MoS2 with 25% WS2, doped with 10^20.6 cm⁻³ Ta, grown at 800 °C with anion share 0 and 10^−4 bar of hydrogen, annealed at 675 °C by r2SCAN (remark: hydrogen from H2 or its compound with the anion, whichever gives it the lower chemical potential; in holes, at the solubility limit) -> log10 of the doping limit per cm³ 20.66
Cs₂FeF₇ in I4/mmm by hybrid DFT (HSE06) -> density 3.84 g/cm³
PrOs₂B₂ in Fddd by PET-OMat, quasi-harmonic to first order (on a structure that the potential relaxed and DFT didn't) -> mean linear thermal expansion at 300 K by a learned potential 3.1 10⁻⁶/K, mean linear thermal expansion from 300 to 1000 K by a learned potential 4.0 10⁻⁶/K, mean Grüneisen parameter at 300 K by a learned potential 0.76, thermal expansion along a at 300 K by a learned potential 11.5 10⁻⁶/K, thermal expansion along b at 300 K by a learned potential 0.4 10⁻⁶/K, thermal expansion along c at 300 K by a learned potential -2.4 10⁻⁶/K
Ni₂HfTe₂ in R-3m by DFT (r2SCAN) -> magnetic moment 0.0 μB/atom